Calculated properties

compound	symmetry	case	functional	remark	highest phonon wavenumber at q = 0 (without LO–TO splitting) [cm-1]
rhombohedral Ru3 Ti4	R-3	-	PET-OMat-S (machine-learned potential)	without LO-TO splitting	317
trigonal Ba9 N2 Sn3	P-3m1	-	DFT (r2SCAN)	has imaginary modes; without LO-TO splitting	340
tetragonal Al3 Au4 Ti1	P4/mmm	-	hybrid DFT (HSE06)	without LO-TO splitting	276
orthorhombic Cu3 Rh1	Cmmm	-	DFT (PBEsol)	without LO-TO splitting	280
bixbyite Mn2O3	Ia-3	-	DFT (r2SCAN)	without LO-TO splitting	597
Na2LiRhCl6	R3	+0.8% uniaxial strain along [0001]	DFT (r2SCAN)	without LO-TO splitting	323
NpO2	Fm-3m	-	DFT (r2SCAN)	without LO-TO splitting	441
trigonal Se6 Ta1 Ti1 Zr1	P3m1	-	rVV10	without LO-TO splitting	278
monoclinic O8 Si3 Sn1	C2/m	-	DFT (PBEsol)	without LO-TO splitting	870
monoclinic B1 In5 N5 P1	Cm	-	PET-MAD-S 1.6 (machine-learned potential)	without LO-TO splitting	1112
monoclinic Ag2 Hg1 S1 Sn1 Te3	Cm	pressure: 4 GPa	PET-OMat-S (machine-learned potential)	without LO-TO splitting	312
tetragonal Ag3 Bi1 S4	I-42m	-	PET-MAD-S 1.6 (machine-learned potential)	without LO-TO splitting	268